Computed values

When Zn3Cd5SSe7 [R3m, no. 160] is calculated with vdW-DF-cx, the unit cell volume (hexagonal axes, 48 atoms) is 1271 Å³. We ran r2SCAN on TiCsCl3 [P63/mmc, no. 194] and found that its unit cell volume is 283.2 Å³ and its number of atoms in the cell is 10. When AlGaScInO6 [R3, no. 146] is calculated with MACE-MPA-0 (machine-learned potential), the unit cell volume (hexagonal axes, 30 atoms) is 326.5 Å³. We ran PBE on Fe3LaSi2 [P6/mmm, no. 191] and found that its unit cell volume is 90.20 Å³, its number of atoms in the cell is 6 and its volume per atom is 15.03 Å³. When In3GaN4 [R-3m] is calculated with PBEsol, the unit cell volume (hexagonal axes) is 282.7 Å³ and the number of formula units Z is 3. We ran SevenNet-0 (machine-learned potential) on AlCuO2 [I-42d, no. 122] and found that its unit cell volume is 182.7 Å³ and its number of atoms in the cell is 16. We ran r2SCAN on Nb2TiTa2C5 [R3m] and found that its unit cell volume (hexagonal axes, Z = 3) is 330.4 Å³ and its volume per atom is 11.01 Å³. We ran PBE on TaGeSi [I4mm, no. 107] and found that its unit cell volume is 93.81 Å³ and its number of formula units Z is 2. When cubic AlAs is calculated with r²SCAN+D4, the unit cell volume is 181.3 Å³ and the number of atoms in the cell is 8. We ran PET-OMAD-S (machine-learned potential) on PtHfGe2 [Pmn21, no. 31] and found that its unit cell volume is 140.3 Å³ and its number of atoms in the cell is 8. We ran rev-vdW-DF2 on GeSi7C4 [P3m1] and found that its unit cell volume (12 atoms) is 155.9 Å³ and its volume per atom is 12.99 Å³. When In4PAsSb2 [Amm2, no. 38] is calculated with LAK, the unit cell volume (16 atoms) is 524.6 Å³ and the volume per atom is 32.79 Å³.